Computed values

cubic CdZn3Te4 (P-43m), CB electrons
functional: PBEsol on HSE06 bands+SOC
total DOS mass md* at room temperature: 0.12 m₀
effective density of states N_eff at room temperature: 0.10 ×10¹⁹ per cm³
S (model, 1e18 cm⁻³, 300 K): -210 μV/K
modeled (S²σ)_max at room temperature: 8.6 μW/(cm K²)
ion-clamped dielectric constant: 7.30
static dielectric constant: 10.0